DFT results

Within hybrid DFT (HSE06), KMg₄Sb₃ (P4/mmm) (P = 2 GPa) is found to have a volume of 28.5 Å³ per atom. CaAg₂F₈ (P4/mcc) was studied in DFT (r2SCAN), where its volume equals 15.0 Å³ per atom.